At the linear response in LDA level, Ba4PbBi5 (C2/m, monoclinic) shows a max. Stoner factor of 0.31.